First-principles data

Compound & Symmetry & Case & Theory & Result \\
\hline
sodium lutetium fluoride (NaLuF₄) & I4₁/amd, tetragonal & - & r2SCAN & formation energy -3.93 eV/atom \\
ordered MgSn₀.₇₅Ge₀.₂₅As₂ & P1, triclinic & -1% uniaxial strain along [001] & HSE06 & lattice constant a 6.934 Å; lattice constant b 7.307 Å; lattice constant c 8.444 Å; density 4.368 g/cm³; mean distance to the nearest neighbour 2.546 Å; shortest distance from Ge to its first shell of neighbours 2.430 Å \\